First-principles data

At the r²SCAN level, K₃Na₂TcO₆ in C2/m, monoclinic shows a hole effective mass along [101] of 3.4 m₀, a hole effective mass along the b axis of 11 m₀ and a hole effective mass m_h* at 2° to the [101̄] axis of 16 m₀.